Compound, Space group, Theory, Cell volume per atom [Å³/atom]
InAgTeSe, Cc, r2SCAN+rVV10, 30.4